First-principles data

RbBa2PuO6 (P21/c) / DFT-r2SCAN / magnetic moment at the Pu site: 1.17 μB
CrMn4Co10Ga5 (R-3m) / DFT-r2SCAN / magnetic moment: 0.0 Bohr magnetons per atom
Sn₂VS₂Se₄ (#156), lattice fixed to that of TaSn₂S₂Se₄ / DFT-HSE06 / computed band-gap energy: 0.0 eV
TaV (Pm-3m) / r²SCAN+rVV10 / B0: 172 GPa
Mo₄As₃P (#6), Sb-for-As substitution (site 1 of 3), 1 in every 12 substituted / BEEF-vdW (remark: doubtful: it includes the strain energy of another functional's geometry) / substitution energy: 1.1 eV
U3VSb5 (P63/mcm) / DFT-r2SCAN / main component Vzz of the EFG tensor at V: -0.88 ×10²¹ V/m² / η of the EFG at V: 0.00 / V quadrupolar coupling constant CQ (absolute value): 1.10 MHz / highest pure quadrupole resonance frequency of vanadium: 0.236 MHz
Ru₂LaGe₂N (#69) / DFT-r2SCAN / atomic volume: 17 Å3/atom
lithium technetium hydride Li₄TcH₅ (#87) / DFT-r2SCAN / conduction-band effective mass: 0.85 m₀